Computed values

formula	symmetry	system	theory	remark	result
Y₂HfO₅	#63	-	r²SCAN shifted to the HSE06 gap	-	refractive index n (λ → ∞) 1.85; high-frequency dielectric constant 3.43; RI at 589 nm 1.88; birefringence Δn at long wavelengths 0.035; Δn at 589 nm 0.037; Abbe number 47
B-Ta₂O₅	-	Er-on-Ta substitution (ErTa)	HSE06	further charges may be stable	PL FWHM (300 K, electron capture, initial charge -1) 0.78 eV